* Br1 Lu1 O1 in No. 129: r²SCAN+rVV10 CV at 50 K 24.0 J/(mol K), CV at 100 K 41.4 J/(mol K), CV at 200 K 57.0 J/(mol K), CV at 298 K 64.5 J/(mol K), CV at 600 K 71.7 J/(mol K), CV at 1000 K 73.8 J/(mol K)
* B1 Be2 Cs1 F2 O3 in No. 155: r²SCAN CV at 50 K 34.2 J/(mol K), CV at 100 K 63.9 J/(mol K), CV at 200 K 108.0 J/(mol K), CV at 298 K 140.4 J/(mol K), CV at 600 K 190.8 J/(mol K), CV at 1000 K 210.6 J/(mol K)
* Ga2 Mg1 N4 Si1 in No. 121: r²SCAN CV at 50 K 9.6 J/(mol K), CV at 100 K 38.4 J/(mol K), CV at 200 K 92.0 J/(mol K), CV at 298 K 129.6 J/(mol K), CV at 600 K 176.0 J/(mol K), CV at 1000 K 190.4 J/(mol K)
* Ba1 Fe1 H8 Mg2 in No. 164: r²SCAN CV at 50 K 24 J/(mol K), CV at 100 K 59 J/(mol K), CV at 200 K 104 J/(mol K), CV at 298 K 142 J/(mol K), CV at 600 K 218 J/(mol K), CV at 1000 K 260 J/(mol K)
* KCuHfSe2S in Cmcm: r²SCAN CV at 50 K 55.2 J/(mol K), CV at 100 K 103.2 J/(mol K), CV at 200 K 134.4 J/(mol K), CV at 298 K 142.2 J/(mol K), CV at 600 K 147.6 J/(mol K), CV at 1000 K 148.8 J/(mol K)
* β-ZrSi in Cmcm: r²SCAN CV at 50 K 5.6 J/(mol K), CV at 100 K 20.6 J/(mol K), CV at 200 K 37.6 J/(mol K), CV at 298 K 43.6 J/(mol K), CV at 600 K 48.2 J/(mol K), CV at 1000 K 49.2 J/(mol K)
* Cu1 Ho1 S2 in No. 62: r²SCAN CV at 50 K 32.0 J/(mol K), CV at 100 K 60.8 J/(mol K), CV at 200 K 85.2 J/(mol K), CV at 298 K 92.8 J/(mol K), CV at 600 K 98.0 J/(mol K), CV at 1000 K 99.2 J/(mol K)
* Ni1 Sc2 in No. 227: r²SCAN CV at 50 K 21.3 J/(mol K), CV at 100 K 47.4 J/(mol K), CV at 200 K 65.7 J/(mol K), CV at 298 K 70.5 J/(mol K), CV at 600 K 73.8 J/(mol K), CV at 1000 K 74.4 J/(mol K)
* Cl2 Co2 O5 Sr3 in No. 44: r²SCAN+U CV at 50 K 58 J/(mol K), CV at 100 K 142 J/(mol K), CV at 200 K 227 J/(mol K), CV at 298 K 259 J/(mol K), CV at 600 K 288 J/(mol K), CV at 1000 K 295 J/(mol K)
* AlSiP in R3m: r²SCAN CV at 50 K 7.5 J/(mol K), CV at 100 K 23.7 J/(mol K), CV at 200 K 48.9 J/(mol K), CV at 298 K 60.6 J/(mol K), CV at 600 K 70.8 J/(mol K), CV at 1000 K 73.2 J/(mol K)
* h-ZrRuP: r²SCAN CV at 50 K 14.7 J/(mol K), CV at 100 K 38.4 J/(mol K), CV at 200 K 60.6 J/(mol K), CV at 298 K 67.5 J/(mol K), CV at 600 K 72.9 J/(mol K), CV at 1000 K 74.1 J/(mol K)
* Al2 Mg1 O4 in No. 156: r²SCAN CV at 50 K 3.5 J/(mol K), CV at 100 K 22.4 J/(mol K), CV at 200 K 77.7 J/(mol K), CV at 298 K 114.8 J/(mol K), CV at 600 K 155.4 J/(mol K), CV at 1000 K 167.3 J/(mol K); vs experiment: Al2 Mg1 O4 (Fd-3m): heat capacity = 116 J/(mol K) (300 K)